When La2O10RbTaTi2 in P21/c is calculated with DFT (r2SCAN), the unit cell volume (32 atoms) is 460.2 Å³ and the volume per atom is 14.38 Å³.
We ran DFT (r2SCAN) on AsH2O10PZn4 in P1 and found that its unit cell volume (18 atoms) is 201.4 Å³ and its volume per atom is 11.19 Å³.
We ran DFT (r2SCAN) on Fe4Nb4Si7 in I4/mmm and found that its unit cell volume is 792.6 Å³, its number of atoms in the cell is 60 and its volume per atom is 13.21 Å³.
We ran DFT (PBEsol) on C4NbW2Zr in P-1 and found that its unit cell volume (16 atoms) is 174.6 Å³.
We ran r2SCAN+D4 on NbSeI3 in C2/c and found that its unit cell volume (Z = 8) is 1389 Å³.
We ran DFT (PBEsol) on Li6PO5Cl in F-43m and found that its unit cell volume is 554.1 Å³, its number of formula units Z is 4 and its volume per atom is 10.66 Å³.
We ran DFT (PBEsol) on Al5Cu4Fe in C2/m and found that its unit cell volume (Z = 2) is 268.0 Å³.
We ran DFT (PBEsol) on CoFeRu2 in P4/mmm and found that its unit cell volume (Z = 1) is 46.84 Å³.
When Cs5AuO2Se in P4/mmm is calculated with DFT-LDA, the unit cell volume is 307.0 Å³ and the number of formula units Z is 1.
We ran DFT (PBEsol) on Mn6SiV5 in Cmmm and found that its unit cell volume is 270.6 Å³ and its number of formula units Z is 2.
When Al3Li in P63/mmc is calculated with DFT (PBEsol), the unit cell volume (Z = 2) is 128.4 Å³ and the volume per atom is 16.05 Å³.
We ran DFT (r2SCAN) on ClCrO in Pmmn and found that its unit cell volume (Z = 2) is 99.36 Å³.
When Ga4N2PSb in R3m is calculated with hybrid DFT (HSE06), the unit cell volume (hexagonal axes, 24 atoms) is 414.8 Å³.
When ISbZn in Cmcm is calculated with r2SCAN+D3(BJ), the unit cell volume is 405.5 Å³, the number of formula units Z is 4 and the volume per atom is 33.79 Å³.
We ran DFT (r2SCAN) on InSTi2 in R3m and found that its unit cell volume (hexagonal axes) is 212.2 Å³ and its number of formula units Z is 3.
When Co4Mo3Si4V in P-43m is calculated with DFT (PBE), the unit cell volume is 167.9 Å³ and the number of atoms in the cell is 12.
We ran DFT (r2SCAN) on Ga4LaZn2 in Cmmm and found that its unit cell volume is 267.5 Å³ and its number of atoms in the cell is 14.
When Cl4LiSc in P2/m is calculated with r2SCAN+rVV10, the unit cell volume (6 atoms) is 134.4 Å³.
We ran MS-B86bl on HfTe in I41md and found that its unit cell volume (8 atoms) is 184.3 Å³.
We ran DFT (r2SCAN) on Bi2V3 in R-3m and found that its unit cell volume (hexagonal axes, 30 atoms) is 574.0 Å³.
When Ge2O6Zr in C222 is calculated with rigid-ion Morse (force field), the unit cell volume is 364.0 Å³ and the number of atoms in the cell is 18.
When Hf2OS3 in P21 is calculated with CHGNet 0.3.0 (machine-learned potential), the unit cell volume is 229.0 Å³ and the number of formula units Z is 2.
We ran DFT (r2SCAN) on NiPdTi6 in Pm-3 and found that its unit cell volume (Z = 1) is 124.1 Å³.
We ran DFT-LDA on Zr4CuNi in I422 and found that its unit cell volume is 209.5 Å³, its number of formula units Z is 2 and its volume per atom is 17.45 Å³.